{"compound": "Cd₃In", "space_group": "Pm-3m", "method": "r²SCAN", "Re ε_r at 633 nm wavelength": -36, "ε″(633 nm)": 12}